Simulation summary

[r²SCAN] Al3AgSr3Ge2 (P-62m, #189): main component Vzz of the EFG tensor at Al = -1.35 ×10²¹ V/m², EFG asymmetry parameter η at the Al site = 0.07, absolute value of eQV_zz/h at the aluminum nucleus = 4.80 MHz, max. NQR freq. (Al) = 1.44 MHz, main component Vzz of the EFG tensor at Ge = -16.7 ×10²¹ V/m², EFG asymmetry parameter η at the Ge site = 0.00
[r²SCAN] Zn2PdSc3 (P-3m1, #164): ΔHf = -0.6 eV/atom